PBE run on ordered Zr0.5Ti0.5MoSi2 (Pmm2, orthorhombic) finished: volume of the unit cell (8 atoms) = 126.7 Å³
PET-OMAD-S (machine-learned potential) run on NbWCu2Al4 (C2) finished: volume of the unit cell (48 atoms) = 692.4 Å³
HSE06 run on LiBaScAs2 (I-4m2) finished: volume of the unit cell (10 atoms) = 252.3 Å³
PBEsol run on Na4VSiF12 (R-3m, rhombohedral) finished: volume of the unit cell (hexagonal axes, 54 atoms) = 668.2 Å³
MS2 run on ordered Ga0.5Al0.5As0.5Sb0.5 (P3m1, trigonal) finished: volume of the unit cell = 102.7 Å³, number of atoms in the cell = 4
r2SCAN run on Mg6AgGa (I4/mmm) finished: volume of the unit cell = 328.3 Å³, number of atoms in the cell = 16
r2SCAN+rVV10 run on Cs2HfBr5I (I4mm, tetragonal) finished: volume of the unit cell (18 atoms) = 654.9 Å³, volume per atom = 36.38 Å³
PET-OMat-S (machine-learned potential) run on HgZnSe2 (Pmc21) finished: volume of the unit cell = 216.0 Å³, number of formula units Z = 2, volume per atom = 27.00 Å³
SOGGA run on InSbSe2 (C2/m, monoclinic) finished: volume of the unit cell (Z = 4) = 465.6 Å³
PBEsol run on Ir4CuAuZn6 (P2/m, monoclinic) finished: volume of the unit cell = 161.9 Å³, number of atoms in the cell = 12
PBE+U run on CsCrSn3O8 (Cm, monoclinic) finished: volume of the unit cell = 367.4 Å³, number of formula units Z = 2
rev-vdW-DF2 run on Ta2O5 (P-1, triclinic) (remark: doubtful: a label or description may not fit the structure that was computed) finished: volume of the unit cell (Z = 1) = 95.29 Å³